Calculated properties

With r2SCAN+rVV10, we obtain for amorphous B45N29H26 at 2.031 g/cm³ (remark: a learned potential made the glass) a harmonic specific heat at 500 K of 1.64 kJ/(kg K) and a harmonic specific heat at 600 K of 1.84 kJ/(kg K).